DFT-r2SCAN run on orthorhombic V₂La₂Ge₃ in Cmcm, #63 finished: unit cell volume = 615.7 Å³, number of formula units Z = 4
DFT-r2SCAN run on metacinnabar (HgS) finished: unit cell volume = 209.3 Å³, number of formula units Z = 4
r2SCAN+rVV10 run on Ag2HgGeSeS3 in Pmn21 finished: conventional cell volume (Z = 2) = 374.1 Å³, volume per atom = 23.38 Å³
DFT-r2SCAN run on orthorhombic ZnSiO₃ in Cmme, #67 finished: volume of the unit cell (Z = 4) = 278.6 Å³, volume per atom = 13.93 Å³
DFT-r2SCAN run on Er in P63/mmc finished: unit cell volume = 62.32 Å³, number of atoms in the cell = 2, volume per atom = 31.16 Å³
DFT-PBEsol run on orthorhombic K₃Te₇ in Cmmm, #65 finished: unit cell volume = 766.6 Å³, number of formula units Z = 2
DFT-r2SCAN run on tetragonal Ag₂Li₅As in P4/mmm, #123 finished: conventional cell volume (8 atoms) = 122.1 Å³
MACE-MPA-0 (machine-learned potential) run on NiCu in Cmmm finished: unit cell volume = 45.86 Å³, number of formula units Z = 2, volume per atom = 11.47 Å³
PET-OMat-S (machine-learned potential) run on R8 Sn finished: volume of the conventional unit cell (hexagonal axes) = 773.2 Å³, number of atoms in the cell = 24
r2SCAN+rVV10 run on monoclinic C₁₄H₁₀CuN₆O₄ in Cc, #9 finished: volume of the unit cell (Z = 4) = 1501 Å³
r2SCAN+U run on tetragonal Cr₂Ba₂CsF₁₁ in I4/mmm, #139 finished: unit cell volume (32 atoms) = 551.4 Å³, volume per atom = 17.23 Å³
DFT-r2SCAN run on monoclinic Pt₃NiCoMo₂ in Cm, #8 finished: unit cell volume = 2150 Å³, number of atoms in the cell = 154, volume per atom = 13.96 Å³
PET-MAD-S 1.6+D3(BJ) (machine-learned potential) run on AuBiBr4 in Cmmm finished: unit cell volume (Z = 2) = 397.2 Å³
r2SCAN+rVV10 run on antiperovskite PbCa₃O finished: volume of the conventional unit cell (5 atoms) = 111.8 Å³
rev-vdW-DF2 run on monoclinic LiNCO in Pm, #6 finished: volume of the unit cell (8 atoms) = 87.82 Å³, volume per atom = 10.98 Å³
PBE+U run on monoclinic FeK₂Te₂O₆ in C2/m, #12 finished: unit cell volume = 389.6 Å³, number of atoms in the cell = 22
DFT-r2SCAN run on monoclinic Mo₂W₅Ta₅ in C2/m, #12 finished: volume of the conventional unit cell (Z = 2) = 398.4 Å³
r2SCAN+U run on triclinic Cr₈MnCu₇O₃₂ in P1̄, #2 finished: volume of the unit cell (48 atoms) = 568.3 Å³
DFT-HSE06 run on ZnTlAlSeTe3 in P1 finished: unit cell volume = 219.4 Å³, number of formula units Z = 1
GAM run on monoclinic ordered Ga₀.₅Al₀.₅P₀.₂₅Sb₀.₂₅As₀.₅ in Pm, #6 finished: unit cell volume = 199.2 Å³, number of atoms in the cell = 8
DFT-r2SCAN run on gamma-AlLiO₂ finished: cell volume V = 166.2 Å³, number of formula units Z = 4, volume per atom = 10.39 Å³
DFT-r2SCAN run on Ti3SnO8 in C222 finished: unit cell volume (Z = 2) = 290.0 Å³
DFT-PBE run on tetragonal ReMgSr₂S₆ in I4/m, #87 finished: unit cell volume (20 atoms) = 438.2 Å³
DFT-PBE run on tetragonal PbI₂ in P4/mmm, #123 finished: unit cell volume = 139.6 Å³, number of atoms in the cell = 3